Calculated properties

Formula; Space group; Functional; Result
CaCdV2O7; C2; DFT (r2SCAN); "cell volume V 318.9 Å³; number of formula units Z 2; volume per atom 14.50 Å³"
TaWAl6; P-6m2; DFT-PBEsol; "volume of the conventional unit cell (Z = 1) 123.2 Å³; volume per atom 15.40 Å³"